Computed values

We ran r2SCAN with HSE06 band edges on the amorphous ZrO2–Lu3Hf interface (remark: a learned potential made the glass; doubtful) and found that its hole barrier is 4.327 eV.

When amorphous Sc0.6Ti0.4O1.24N0.31/GaN is calculated with r2SCAN with hybrid band edges (remark: a learned potential made the glass), the hole barrier is 0.129 eV.

When Fe3Sc on amorphous ZrO2 is calculated with r2SCAN with HSE06 band edges (remark: a learned potential made the glass; doubtful), the hole barrier is 4.256 eV.

When amorphous Zn1O0.73N0.18 on 4H-SiC is calculated with r2SCAN with hybrid band edges (remark: a learned potential made the glass), the hole barrier is 1.337 eV.

When the amorphous HfO2–Zn3Al interface is calculated with r2SCAN with HSE06 band edges (remark: a learned potential made the glass; doubtful), the hole barrier is 4.188 eV.

We ran r2SCAN with HSE06 band edges on AlSi on amorphous ZrO2 (remark: a learned potential made the glass; doubtful) and found that its hole barrier is 4.24 eV.

When amorphous Ta0.6Hf0.4O2.3/GaN is calculated with r2SCAN with hybrid band edges (remark: a learned potential made the glass), the hole barrier is 0.919 eV.

We ran r2SCAN with hybrid band edges on amorphous Ge0.5Nb0.5O1.37N0.59/4H-SiC (remark: a learned potential made the glass) and found that its hole barrier is 0.950 eV.

When amorphous Ti0.9Y0.1O1.95 on 4H-SiC is calculated with r2SCAN with hybrid band edges (remark: a learned potential made the glass), the hole barrier is 1.986 eV.

We ran r2SCAN with HSE06 band edges on epitaxial Gd2O3/Si (111) (remark: this method failed its lab check; 4f levels left out) and found that its hole barrier is 2.25 eV and its photoemission threshold is 3.07 eV.

We ran r2SCAN with HSE06 band edges on crystalline HfNbN2 on amorphous HfO2 with 2 O/nm² between them (remark: a learned potential made the glass; doubtful) and found that its hole barrier is 3.938 eV.

We ran r2SCAN with HSE06 band edges on Ca deposited on ZnS (001) (remark: this method failed a lab check: a barrier's change between two contacts on one III–V crystal; this method failed a lab check: a barrier's change between two nitrides or other such compounds on Si or Ge) and found that its hole barrier is 2.40 eV.